First-principles data

compound; symmetry; method; ΔE_hull [meV/atom]; atomisation energy per atom [eV/atom]; N(EF) [per eV per atom]; band-structure Sommerfeld coefficient γ_band [mJ/(mol K²)]; density [g/cm³]; formation enthalpy with spin-orbit coupling [eV/atom]
Sr2Zn3Ga4Sn; P-4m2; r2SCAN; 47; 2.66; 0.27; 6.5; 6.02; -0.399